mBEEF run on Mo3Zn (space group Pm-3n) finished: volume = 15 Å³ per atom
r2SCAN+rVV10 with HSE06 band edges run on Fm-3m TbAs(100) on P63/mmc InSe(0001) (remark: this method failed a lab check: a barrier's change between two metals on one substrate; 4f levels left out) finished: Schottky barrier Φ_n = -0.365 eV, Schottky barrier Φ_p = 1.49 eV